GeHfSiZr (P4/mmm, #123) was studied in DFT (PBEsol), where its C13 equals 36.61 GPa, its C33 equals 296.1 GPa, its C44 equals 22.00 GPa, its isotropically averaged Drude plasma energy equals 2.587 eV, its intraband plasma frequency ωp (E ∥ ab) equals 2.601 eV and its direction-averaged resistivity scaling figure of merit (ρ0λ) equals 36.19 10⁻¹⁶ Ω m². Within DFT (PBE), BeS₂Zn (P3m1, #156) is found to have a C13 of 40.63 GPa, a C33 of 179.9 GPa, a C44 of 37.36 GPa, a νH of 0.269, a longitudinal wave velocity of the polycrystalline aggregate of 6.412 km/s and a polycrystalline shear wave velocity of 3.605 km/s. Within DFT (PBEsol), As₂Ta (I4/mmm, #139) is found to have a C13 of 91.38 GPa, a C33 of 291.6 GPa, a C44 of 76.16 GPa, a νH of 0.261, a longitudinal wave velocity of the polycrystalline aggregate of 5.012 km/s and a polycrystalline shear wave velocity of 2.849 km/s. Within DFT (PBEsol), SrGaGeH (P3m1) is found to have a C13 of 23.38 GPa, a C33 of 66.06 GPa, a C44 of 42.73 GPa, a νH of 0.181, a longitudinal wave velocity of the polycrystalline aggregate of 4.602 km/s and a polycrystalline shear wave velocity of 2.873 km/s.